First-principles data

At the r2SCAN+U level, monoclinic Mn₃Ag₂O₈ (space group C2/m, #12) shows a net moment per formula unit of 7.00 μB.
According to r2SCAN+rVV10, monoclinic Ni₅Pt₄Fe₂Mn₂ (space group Cm, #8) (remark: another spin order may be lower) has a total magnetic moment per formula unit of 19.02 μB.